First-principles data

crystal & symmetry & system & theory & remark & magnetization M [μ_B/atom] \\
\hline
Mg$_{8}$Cd$_{3}$SnS$_{12}$ & #1 & - & r2SCANh & - & 0.0 \\
La$_{8}$Si$_{3}$Sb$_{3}$ & #5 & - & r2SCAN+rVV10 & - & 0.0 \\
Hf$_{2}$RuGe$_{2}$ & #65 & - & r2SCAN meta-GGA & - & 0.0 \\
AmP$_{2}$O$_{7}$ & #29 & - & r2SCAN meta-GGA & - & 0.5 \\
CaFe$_{2}$ScN$_{3}$ & #160 & - & r2SCAN meta-GGA & - & 0.0 \\
Rb2MnH5 & P4/mmm & - & r2SCAN meta-GGA & - & 0.0 \\
BaVO$_{3}$ & #221 & +1.5% strain applied along the [111] axis & DFT-LDA & doubtful & 0.0 \\
NaGaOS & #36 & - & r2SCAN+rVV10 & - & 0.0 \\
Y$_{3}$MnAl$_{3}$Pb$_{2}$ & #189 & - & AM05 & - & 0.2 \\
ScHf & #51 & - & r2SCAN meta-GGA & - & 0.0 \\
BaAg$_{2}$CrS$_{4}$ & #23 & - & r2SCAN meta-GGA & - & 0.2 \\
SrLa$_{2}$GaHf$_{5}$Se$_{3}$S$_{10}$ & #12 & - & r2SCAN meta-GGA & - & 0.0 \\
Hg$_{3}$CdTe$_{4}$ & #215 & - & HSEsol & - & 0.0 \\
Fe$_{3}$GaSi$_{2}$ & #191 & ε$_{biax}$ = +0.8% in the (0001) plane & AM05 & - & 0.0 \\
Ti$_{2}$FeIr & #225 & - & r2SCAN meta-GGA & - & 0.2 \\
cobalt thiophosphate & #12 & - & revPBE & it relaxed far from the starting structure; in its own antiferromagnetic order & 0.0 \\